{"formula": "orthorhombic Rb2LiBi", "sg": "Cmcm, orthorhombic", "case": "biaxial ε∥ = +1%, (001) plane", "xc": "HSE06", "theoretical Eg^dir [eV]": 0.949, "total energy per atom referenced to zero strain [meV atom⁻¹]": 0.587, "average in-plane stress (σxx + σyy)/2 (tensile > 0) [GPa]": 0.222}
{"formula": "orthorhombic Al2PAs", "sg": "Pmn2_1, orthorhombic", "xc": "HSE06", "theoretical Eg^dir [eV]": 2.097}
{"formula": "tetragonal ZnSO4", "sg": "I-4, tetragonal", "xc": "HSE06", "theoretical Eg^dir [eV]": 7.178}
{"formula": "rhombohedral Mg2Cd3Se5", "sg": "R-3m, rhombohedral", "case": "with the lattice vectors of Mg2Cd3S5", "xc": "HSE06", "theoretical Eg^dir [eV]": 1.369}